formula; symmetry; case; theory; computed band gap [eV]; lab value
Ga2CS; I-42d, tetragonal; -; HSEsol; 2.40; -
CaSn2O5; Cmcm, orthorhombic; -; HSE06; 3.23; -
CaLaRh4In2(11-20); P-6m2, hexagonal; 4.5 Å thick; HSE06; 0.00; -
MnFeCuGe2; Pmma, orthorhombic; -; r2SCAN; 0.00; -
Cs2Np2S5; Cmce, orthorhombic; -; HSE06; 0.84; -
Cs2YAlO4; Pca2_1, orthorhombic; -; HSE06; 5.17; -
Tl6SnBr8; R-3, rhombohedral; -; HSE06; 3.24; -
GaRh3O6; P2/m, monoclinic; -; HSE06; 0.00; -
ordered CdSe0.25Te0.75; Pm, monoclinic; under biaxial strain of -1% in the (001) plane; TPSSh; 1.25; -
NaLi2Rh3S6; R-3; -; HSE06; 2.11; -
LuCoIrGe2; I-4m2, tetragonal; -; vdW-DF2; 0.00; -
rock-salt GaSb; -; -; LDA; 0.00; GaSb (phase not stated): band gap 0.68 eV (300 K, thermal band gap)
CoAlSi; Pnma, orthorhombic; -; vdW-DF-C09; 0.00; -
SrCaSc4O8; F-43m, cubic; -; r2SCAN0; 6.56; -
Sc3Ru2Zn; P-3m1, trigonal; -; r2SCAN; 0.00; -
beta-MoSi2; P6222; +2.4% biaxial strain in the (10-10) plane, other dimensions held; B1WC; 0.76; -